crystal & symmetry & method & remark & result \\
\hline
Bi$_{4}$GeTe$_{7}$ & P-3m1 & r2SCAN+SOC & The undoped crystal's own electrons and holes change the coefficient by 10 μV/K or more up to 10¹⁹ per cm³ at 300 K, up to 10²⁰ at 600 K and up to 10²⁰ at 900 K, and the second set's often at heavier doping and lower temperature too. Those values hang on the gap, and on giving electrons and holes the same relaxation time. r2SCAN can close a real gap. HSE06 gives these bands a gap of 0.01 eV & undoped Seebeck coefficient at 600 K in the density-of-states scattering model -35 μV/K; undoped Seebeck coefficient at 900 K in the density-of-states scattering model -46 μV/K \\
Bi$_{3}$SbTe$_{6}$ & R-3m & r2SCAN+SOC & The undoped crystal's own electrons and holes change the coefficient by 10 μV/K or more up to 10¹⁹ per cm³ at 300 K, up to 10²⁰ at 600 K and up to 10²⁰ at 900 K, and the second set's often at heavier doping and lower temperature too. Those values hang on the gap, and on giving electrons and holes the same relaxation time. r2SCAN usually makes a gap too narrow. HSE06 gives these bands a gap of 0.12 eV & undoped Seebeck coefficient at 300 K in the density-of-states scattering model -31 μV/K; undoped Seebeck coefficient at 600 K in the density-of-states scattering model -91 μV/K; undoped Seebeck coefficient at 900 K in the density-of-states scattering model -93 μV/K \\
ScHCl & R-3m & HSE06+SOC & - & undoped Seebeck coefficient at 300 K in the density-of-states scattering model 95 μV/K; undoped Seebeck coefficient at 600 K in the density-of-states scattering model 94 μV/K; undoped Seebeck coefficient at 900 K in the density-of-states scattering model 83 μV/K \\
Cu2MgSnTe4 & I-4 & HSE06+SOC & - & undoped Seebeck coefficient at 300 K in the density-of-states scattering model -456 μV/K; undoped Seebeck coefficient at 600 K in the density-of-states scattering model -269 μV/K; undoped Seebeck coefficient at 900 K in the density-of-states scattering model -169 μV/K \\
SrTa$_{2}$N$_{4}$ & Cmcm & r2SCAN+SOC & The undoped crystal's own electrons and holes change the coefficient by 10 μV/K or more up to 10¹⁸ per cm³ at 600 K and up to 10¹⁹ at 900 K, and the second set's often at heavier doping and lower temperature too. Those values, of which some even have their sign reversed, hang on the gap, and on giving electrons and holes the same relaxation time. r2SCAN usually makes a gap too narrow. HSE06 gives these bands a gap of 1.15 eV & undoped Seebeck coefficient at 300 K in the density-of-states scattering model -846 μV/K; undoped Seebeck coefficient at 600 K in the density-of-states scattering model -533 μV/K; undoped Seebeck coefficient at 900 K in the density-of-states scattering model -372 μV/K \\
AgAuF$_{6}$ & R-3 & HSE06+SOC & - & undoped Seebeck coefficient at 900 K in the density-of-states scattering model -25 μV/K \\
ordered AgIn$_{0.5}$Al$_{0.5}$Se$_{2}$ & I-4 & r2SCAN+SOC & The undoped crystal's own electrons and holes change the coefficient by 10 μV/K or more up to 10¹⁸ per cm³ at 900 K, and the second set's often at heavier doping and lower temperature too. Those values hang on the gap, and on giving electrons and holes the same relaxation time. r2SCAN usually makes a gap too narrow. HSE06 gives these bands a gap of 1.57 eV & undoped Seebeck coefficient at 600 K in the density-of-states scattering model -841 μV/K; undoped Seebeck coefficient at 900 K in the density-of-states scattering model -540 μV/K \\
Sb$_{2}$Te$_{2}$S & R-3m & HSE06+SOC & - & undoped Seebeck coefficient at 600 K in the density-of-states scattering model -62 μV/K; undoped Seebeck coefficient at 900 K in the density-of-states scattering model -58 μV/K \\
Cu$_{2}$CdSiSe$_{2}$S$_{2}$ & Fmm2 & r2SCAN+SOC & The undoped crystal's own electrons and holes change the coefficient by 10 μV/K or more up to 10¹⁸ per cm³ at 900 K, and the second set's often at heavier doping and lower temperature too. Those values hang on the gap, and on giving electrons and holes the same relaxation time. r2SCAN usually makes a gap too narrow. HSE06 gives these bands a gap of 1.86 eV & undoped Seebeck coefficient at 600 K in the density-of-states scattering model -889 μV/K; undoped Seebeck coefficient at 900 K in the density-of-states scattering model -570 μV/K \\
ordered Sb$_{2}$Se$_{1.5}$S$_{1.5}$ & P2$_{1}$/m & r2SCAN+SOC & The undoped crystal's own electrons and holes change the coefficient by 10 μV/K or more up to 10¹⁸ per cm³ at 900 K, and the second set's often at heavier doping and lower temperature too. Those values hang on the gap, and on giving electrons and holes the same relaxation time. r2SCAN usually makes a gap too narrow. HSE06 gives these bands a gap of 1.47 eV & undoped Seebeck coefficient at 600 K in the density-of-states scattering model -877 μV/K; undoped Seebeck coefficient at 900 K in the density-of-states scattering model -622 μV/K \\
Ba2SrIn2As4 & C2/m & r2SCAN+SOC & The undoped crystal's own electrons and holes change the coefficient by 10 μV/K or more up to 10¹⁸ per cm³ at 600 K and up to 10¹⁹ at 900 K, and the second set's often at heavier doping and lower temperature too. Those values, of which some even have their sign reversed, hang on the gap, and on giving electrons and holes the same relaxation time. r2SCAN usually makes a gap too narrow. HSE06 gives these bands a gap of 0.73 eV & undoped Seebeck coefficient at 300 K in the density-of-states scattering model -656 μV/K; undoped Seebeck coefficient at 600 K in the density-of-states scattering model -300 μV/K; undoped Seebeck coefficient at 900 K in the density-of-states scattering model -213 μV/K \\
Ca$_{3}$In$_{2}$As$_{4}$ & Pnnm & r2SCAN+SOC & The undoped crystal's own electrons and holes change the coefficient by 10 μV/K or more up to 10¹⁸ per cm³ at 900 K, and the second set's often at heavier doping and lower temperature too. Those values hang on the gap, and on giving electrons and holes the same relaxation time. r2SCAN usually makes a gap too narrow. HSE06 gives these bands a gap of 0.82 eV & undoped Seebeck coefficient at 300 K in the density-of-states scattering model -897 μV/K; undoped Seebeck coefficient at 600 K in the density-of-states scattering model -469 μV/K; undoped Seebeck coefficient at 900 K in the density-of-states scattering model -295 μV/K \\
orthorhombic distrontium germanide & Pnma & r2SCAN+SOC & The undoped crystal's own electrons and holes change the coefficient by 10 μV/K or more up to 10¹⁸ per cm³ at 600 K and up to 10¹⁹ at 900 K, and the second set's often at heavier doping and lower temperature too. Those values, of which some even have their sign reversed, hang on the gap, and on giving electrons and holes the same relaxation time. r2SCAN usually makes a gap too narrow & undoped Seebeck coefficient at 600 K in the density-of-states scattering model -560 μV/K; undoped Seebeck coefficient at 900 K in the density-of-states scattering model -375 μV/K \\
Zn2TeSe & P-4m2 & HSE06+SOC & - & undoped Seebeck coefficient at 900 K in the density-of-states scattering model -954 μV/K \\
titanium aluminium carbide 312 & P6$_{3}$/mmc & r2SCAN+SOC & The undoped crystal's own electrons and holes change the coefficient by 10 μV/K or more up to 10²¹ per cm³ at 300 K, up to 10²¹ at 600 K and up to 10²¹ at 900 K, and the second set's often at heavier doping and lower temperature too. Those values hang on the overlap, and on giving electrons and holes the same relaxation time. r2SCAN can close a real gap. HSE06 gives these bands no gap & undoped Seebeck coefficient at 600 K in the density-of-states scattering model 12 μV/K; undoped Seebeck coefficient at 900 K in the density-of-states scattering model 15 μV/K \\
Sr$_{2}$AuP & P2$_{1}$/m & r2SCAN+SOC & The undoped crystal's own electrons and holes change the coefficient by 10 μV/K or more up to 10¹⁹ per cm³ at 900 K, and the second set's often at heavier doping and lower temperature too. Those values hang on the gap, and on giving electrons and holes the same relaxation time. r2SCAN usually makes a gap too narrow. HSE06 gives these bands a gap of 1.18 eV & undoped Seebeck coefficient at 600 K in the density-of-states scattering model -744 μV/K; undoped Seebeck coefficient at 900 K in the density-of-states scattering model -521 μV/K \\
AgCuIn$_{2}$Sn$_{2}$S$_{8}$ & Imm2 & r2SCAN+SOC & The undoped crystal's own electrons and holes change the coefficient by 10 μV/K or more up to 10¹⁸ per cm³ at 600 K and up to 10¹⁹ at 900 K, and the second set's often at heavier doping and lower temperature too. Those values, of which some even have their sign reversed, hang on the gap, and on giving electrons and holes the same relaxation time. r2SCAN usually makes a gap too narrow. HSE06 gives these bands a gap of 1.38 eV & undoped Seebeck coefficient at 600 K in the density-of-states scattering model -537 μV/K; undoped Seebeck coefficient at 900 K in the density-of-states scattering model -338 μV/K \\
LaInTe2 & Amm2 & HSE06+SOC & - & undoped Seebeck coefficient at 300 K in the density-of-states scattering model -237 μV/K; undoped Seebeck coefficient at 600 K in the density-of-states scattering model -85 μV/K; undoped Seebeck coefficient at 900 K in the density-of-states scattering model -14 μV/K \\
DyAsS & Pnma & r2SCAN+SOC & The undoped crystal's own electrons and holes change the coefficient by 10 μV/K or more up to 10¹⁹ per cm³ at 300 K, up to 10¹⁹ at 600 K and up to 10²⁰ at 900 K, and the second set's often at heavier doping and lower temperature too. Those values, of which some even have their sign reversed, hang on the gap, and on giving electrons and holes the same relaxation time. r2SCAN usually makes a gap too narrow. In the DFT code and without spin-orbit coupling, HSE06 gives these bands a gap of 0.03 eV & undoped Seebeck coefficient at 300 K in the density-of-states scattering model 127 μV/K; undoped Seebeck coefficient at 600 K in the density-of-states scattering model 92 μV/K; undoped Seebeck coefficient at 900 K in the density-of-states scattering model 60 μV/K \\
Ba$_{2}$Zn$_{2}$Bi$_{2}$O & P6$_{3}$/mmc & r2SCAN+SOC & The undoped crystal's own electrons and holes change the coefficient by 10 μV/K or more up to 10¹⁸ per cm³ at 300 K, up to 10¹⁹ at 600 K and up to 10²⁰ at 900 K, and the second set's often at heavier doping and lower temperature too. Those values, of which some even have their sign reversed, hang on the gap, and on giving electrons and holes the same relaxation time. r2SCAN can close a real gap & undoped Seebeck coefficient at 300 K in the density-of-states scattering model 13 μV/K; undoped Seebeck coefficient at 600 K in the density-of-states scattering model 6 μV/K \\
LaAgTeS & R-3m & r2SCAN+SOC & - & undoped Seebeck coefficient at 900 K in the density-of-states scattering model 394 μV/K \\
PbSnTe$_{2}$ & R-3m & HSE06+SOC & - & undoped Seebeck coefficient at 300 K in the density-of-states scattering model 1 μV/K; undoped Seebeck coefficient at 600 K in the density-of-states scattering model -8 μV/K; undoped Seebeck coefficient at 900 K in the density-of-states scattering model -13 μV/K \\
rock-salt holmium mononitride & - & r2SCAN+SOC & The undoped crystal's own electrons and holes change the coefficient by 10 μV/K or more up to 10¹⁹ per cm³ at 600 K and up to 10²⁰ at 900 K, and the second set's often at heavier doping and lower temperature too. Those values, of which some even have their sign reversed, hang on the gap, and on giving electrons and holes the same relaxation time. r2SCAN usually makes a gap too narrow. In the DFT code and without spin-orbit coupling, HSE06 gives these bands a gap of 0.89 eV & undoped Seebeck coefficient at 300 K in the density-of-states scattering model -495 μV/K; undoped Seebeck coefficient at 600 K in the density-of-states scattering model -302 μV/K; undoped Seebeck coefficient at 900 K in the density-of-states scattering model -235 μV/K \\
ordered GeTe$_{0.5}$S$_{0.5}$ & P2$_{1}$/m & r2SCAN+SOC & The undoped crystal's own electrons and holes change the coefficient by 10 μV/K or more up to 10¹⁸ per cm³ at 600 K and up to 10¹⁹ at 900 K, and the second set's often at heavier doping and lower temperature too. Those values hang on the gap, and on giving electrons and holes the same relaxation time. r2SCAN usually makes a gap too narrow. HSE06 gives these bands a gap of 0.83 eV & undoped Seebeck coefficient at 300 K in the density-of-states scattering model 602 μV/K; undoped Seebeck coefficient at 600 K in the density-of-states scattering model 207 μV/K; undoped Seebeck coefficient at 900 K in the density-of-states scattering model 106 μV/K \\
In$_{2}$GeS & I-42d & HSE06+SOC & - & undoped Seebeck coefficient at 600 K in the density-of-states scattering model -485 μV/K; undoped Seebeck coefficient at 900 K in the density-of-states scattering model -288 μV/K \\
Sr$_{2}$ZnAs$_{2}$ & Cmc2$_{1}$ & HSE06+SOC & - & undoped Seebeck coefficient at 600 K in the density-of-states scattering model -882 μV/K; undoped Seebeck coefficient at 900 K in the density-of-states scattering model -592 μV/K \\
half-Heusler NbIrGe & F-43m & HSE06+SOC & - & undoped Seebeck coefficient at 900 K in the density-of-states scattering model -701 μV/K \\
ordered MoSe$_{1.5}$S$_{0.5}$ & P3m1 & HSE06+SOC & - & undoped Seebeck coefficient at 600 K in the density-of-states scattering model 137 μV/K; undoped Seebeck coefficient at 900 K in the density-of-states scattering model 143 μV/K \\
Ag$_{2}$HgGeSe$_{3}$S & Cm & HSE06+SOC & - & undoped Seebeck coefficient at 600 K in the density-of-states scattering model -694 μV/K; undoped Seebeck coefficient at 900 K in the density-of-states scattering model -455 μV/K \\
BaAs$_{3}$ & C2/m & r2SCAN+SOC & The undoped crystal's own electrons and holes change the coefficient by 10 μV/K or more up to 10²⁰ per cm³ at 300 K, up to 10²⁰ at 600 K and up to 10²⁰ at 900 K, and the second set's often at heavier doping and lower temperature too. Those values, of which some even have their sign reversed, hang on the overlap, and on giving electrons and holes the same relaxation time. r2SCAN can close a real gap & undoped Seebeck coefficient at 300 K in the density-of-states scattering model 5 μV/K; undoped Seebeck coefficient at 600 K in the density-of-states scattering model 12 μV/K; undoped Seebeck coefficient at 900 K in the density-of-states scattering model 21 μV/K \\
Sr$_{3}$Si$_{2}$As$_{4}$ & C2/c & HSE06+SOC & - & undoped Seebeck coefficient at 900 K in the density-of-states scattering model -646 μV/K \\
Cu$_{2}$WTe$_{4}$ & I-42m & HSE06+SOC & - & undoped Seebeck coefficient at 600 K in the density-of-states scattering model 651 μV/K; undoped Seebeck coefficient at 900 K in the density-of-states scattering model 490 μV/K \\